DFT results

With DFT (PBEsol), we obtain for Ga4AlPAs4 [Cm, monoclinic] a unit cell volume of 443.1 Å³, a number of formula units Z of 2 and a volume per atom of 22.16 Å³.
Calculations on ScZnGaC2 [P-4m2, tetragonal] with MACE-MPA-0 (machine-learned potential) yield a volume of the conventional unit cell (Z = 1) of 70.13 Å³.
Calculations on (C3N3Cl3)(Cl2)2 [Cm, monoclinic] with r2SCAN+D4 yield a cell volume of 526.8 Å³ and a number of atoms in the cell of 26.
Calculations on CsErS2 [P6_3/mmc, hexagonal] with DFT (PBEsol) (remark: not the ground state) yield a unit cell volume (8 atoms) of 221.0 Å³.
Calculations on NbMo2CN2 [P-6m2, hexagonal] with DFT (PBEsol) yield a volume of the conventional unit cell (6 atoms) of 61.32 Å³ and a volume per atom of 10.22 Å³.
Calculations on HfTaVO6 [P4_2nm, tetragonal] with r2SCAN+U yield a conventional cell volume of 208.8 Å³ and a number of atoms in the cell of 18.
Calculations on KGeOsO5 [C2/c, monoclinic] with r2SCAN meta-GGA yield a cell volume of 422.4 Å³ and a number of atoms in the cell of 32.
With r2SCAN+rVV10, we obtain for Pu2H2Br3Cl [P3m1] a volume of the unit cell of 182.0 Å³ and a number of atoms in the cell of 8.
With DFT (PBEsol), we obtain for CrVSb2 [P-3m1] a cell volume V of 77.89 Å³ and a number of formula units Z of 1.
With r2SCAN meta-GGA, we obtain for Co2Si [Pnma, orthorhombic] a unit cell volume (Z = 4) of 125.3 Å³.
With r2SCAN+D3(BJ), we obtain for BiSb3SSeTe4 [Cm] a conventional cell volume (Z = 2) of 612.8 Å³.
Calculations on Be2CrO4H [P-3m1, trigonal] with r2SCAN+rVV10 yield a volume of the unit cell of 60.08 Å³ and a number of atoms in the cell of 8.
Calculations on Cs4HgNi3F12 [Cmmm, orthorhombic] with PBE+U yield a volume of the unit cell of 660.0 Å³ and a number of formula units Z of 2.
With HISS, we obtain for Ca3Cd6BiSb2 [C2/m, monoclinic] a unit-cell volume (24 atoms) of 619.6 Å³.
Calculations on NaO2 [Pnnm, orthorhombic] with r2SCAN+rVV10 yield a unit cell volume of 77.10 Å³ and a number of atoms in the cell of 6.
With r2SCAN+D3(BJ), we obtain for MgSiN2 [P-6m2, hexagonal] a unit cell volume (4 atoms) of 51.01 Å³.
Calculations on Cs2FeCdC6N6 [Fm-3m, cubic] with MACE-MPA-0 (machine-learned potential) yield a cell volume V (Z = 4) of 1255 Å³.
Calculations on Al2C [P-3m1, trigonal] with rVV10 yield a cell volume of 37.44 Å³ and a number of formula units Z of 1.
With r2SCAN meta-GGA, we obtain for NaFeO3 [R-3, rhombohedral] a volume of the unit cell (hexagonal axes, 30 atoms) of 326.9 Å³ and a volume per atom of 10.90 Å³.
Calculations on BaMoO4 [P2_1/c, monoclinic] with r2SCAN+U yield a unit cell volume (48 atoms) of 846.7 Å³.
Calculations on Mn2RuGa [P4/mmm] with DFT (PBEsol) (remark: not the ground state) yield a volume of the unit cell of 50.20 Å³ and a number of atoms in the cell of 4.
Calculations on Cu5Zn6 [Immm, orthorhombic] with r2SCAN meta-GGA yield a unit cell volume (Z = 2) of 286.4 Å³.
With r2SCAN meta-GGA, we obtain for Tb3NbO7 [Cmcm] a unit cell volume (Z = 4) of 579.0 Å³ and a volume per atom of 13.16 Å³.
Calculations on Hg2C2S3I4 [P2_1/c, monoclinic] with r2SCAN+rVV10 yield a conventional cell volume (Z = 4) of 1295 Å³.